Simulation summary

Within r²SCAN, orthorhombic Ca$_{3}$Ga$_{4}$O$_{9}$ in No. 35 is found to have a dimensionless Fröhlich coupling strength for electrons of 2.04, a stabilisation energy of the electron polaron of 121 meV, a polaron mass for electrons of 0.56 m_0, a hole Fröhlich coupling constant of 7.17 and a ⟨ħω_LO⟩ of 58 meV.
Within r²SCAN, Rb2KYF6 in P21/c is found to have a dimensionless Fröhlich coupling strength for electrons of 5.87, a hole Fröhlich coupling constant of 36.0 and a ⟨ħω_LO⟩ of 32 meV.
orthorhombic SnSO$_{4}$ in No. 62 was studied in r²SCAN+rVV10 and r²SCAN, where its dimensionless Fröhlich coupling strength for electrons equals 4.28, its stabilisation energy of the electron polaron equals 186 meV, its polaron mass for electrons equals 2.6 m_0, its hole Fröhlich coupling constant equals 5.81 and its ⟨ħω_LO⟩ equals 41 meV.
β-GeSe$_{2}$ was studied in r²SCAN+rVV10 and r²SCAN, where its dimensionless Fröhlich coupling strength for electrons equals 0.800, its stabilisation energy of the electron polaron equals 19 meV, its polaron mass for electrons equals 0.70 m_0 and its ⟨ħω_LO⟩ equals 23 meV.
Within r²SCAN, tetragonal Cu$_{2}$GaAlS$_{4}$ in No. 121 is found to have a dimensionless Fröhlich coupling strength for electrons of 0.343, a stabilisation energy of the electron polaron of 15 meV, a polaron mass for electrons of 0.26 m_0, a hole Fröhlich coupling constant of 0.659, a polaron binding energy for holes of 29 meV and a polaron-renormalized hole effective mass of 1.0 m_0.
cubic AlN in No. 225 was studied in r²SCAN, where its dimensionless Fröhlich coupling strength for electrons equals 1.11, its stabilisation energy of the electron polaron equals 126 meV, its polaron mass for electrons equals 0.51 m_0, its hole Fröhlich coupling constant equals 1.76, its polaron binding energy for holes equals 202 meV and its polaron-renormalized hole effective mass equals 1.5 m_0.
orthorhombic CsErZnSe$_{3}$ in No. 63 was studied in r²SCAN+rVV10 and r²SCAN, where its dimensionless Fröhlich coupling strength for electrons equals 2.09, its stabilisation energy of the electron polaron equals 45 meV, its polaron mass for electrons equals 0.91 m_0, its hole Fröhlich coupling constant equals 2.23, its polaron binding energy for holes equals 48 meV and its polaron-renormalized hole effective mass equals 1.1 m_0.
orthorhombic Ag$_{2}$CdGeS$_{4}$ in No. 33 was studied in r²SCAN, where its dimensionless Fröhlich coupling strength for electrons equals 0.459, its stabilisation energy of the electron polaron equals 14 meV, its polaron mass for electrons equals 0.19 m_0, its hole Fröhlich coupling constant equals 1.19, its polaron binding energy for holes equals 37 meV and its polaron-renormalized hole effective mass equals 1.5 m_0.
Within r²SCAN+rVV10 and r²SCAN, trigonal K$_{2}$SnAs$_{2}$S$_{6}$ in No. 147 is found to have a dimensionless Fröhlich coupling strength for electrons of 1.31, a stabilisation energy of the electron polaron of 39 meV, a polaron mass for electrons of 0.64 m_0, a hole Fröhlich coupling constant of 2.64, a polaron binding energy for holes of 80 meV and a polaron-renormalized hole effective mass of 3.4 m_0.
ZrSe3 in Cmcm was studied in r²SCAN+rVV10 and r²SCAN, where its dimensionless Fröhlich coupling strength for electrons equals 0.457, its stabilisation energy of the electron polaron equals 13 meV, its polaron mass for electrons equals 0.39 m_0 and its ⟨ħω_LO⟩ equals 27 meV.
Within r²SCAN, double perovskite Ba$_{2}$MgMoO$_{6}$ is found to have a dimensionless Fröhlich coupling strength for electrons of 2.86, a stabilisation energy of the electron polaron of 204 meV, a polaron mass for electrons of 2.3 m_0, a hole Fröhlich coupling constant of 3.88, a polaron binding energy for holes of 282 meV and a polaron-renormalized hole effective mass of 5.7 m_0.
Within r²SCAN+rVV10 and r²SCAN, C4H14Cl2NO8Sm in P21 is found to have a dimensionless Fröhlich coupling strength for electrons of 6.25 and a ⟨ħω_LO⟩ of 45 meV.
Within r²SCAN+rVV10 and r²SCAN, Ba3TiS5 in I4/mcm is found to have a dimensionless Fröhlich coupling strength for electrons of 4.11, a stabilisation energy of the electron polaron of 107 meV, a polaron mass for electrons of 5.2 m_0, a hole Fröhlich coupling constant of 2.50, a polaron binding energy for holes of 64 meV and a polaron-renormalized hole effective mass of 1.3 m_0.
BaVO2(PO4) in P21/c was studied in r²SCAN, where its dimensionless Fröhlich coupling strength for electrons equals 11.9, its hole Fröhlich coupling constant equals 7.22 and its ⟨ħω_LO⟩ equals 50 meV.
orthorhombic BaCaZnP$_{2}$ in No. 36 was studied in r²SCAN+rVV10 and r²SCAN, where its dimensionless Fröhlich coupling strength for electrons equals 0.728, its stabilisation energy of the electron polaron equals 24 meV, its polaron mass for electrons equals 0.39 m_0, its hole Fröhlich coupling constant equals 0.856, its polaron binding energy for holes equals 29 meV and its polaron-renormalized hole effective mass equals 0.70 m_0.
orthorhombic Te$_{2}$SO$_{7}$ in No. 31 was studied in r²SCAN+rVV10 and r²SCAN, where its dimensionless Fröhlich coupling strength for electrons equals 3.02, its stabilisation energy of the electron polaron equals 162 meV, its polaron mass for electrons equals 1.6 m_0, its hole Fröhlich coupling constant equals 4.86, its polaron binding energy for holes equals 272 meV and its polaron-renormalized hole effective mass equals 9.6 m_0.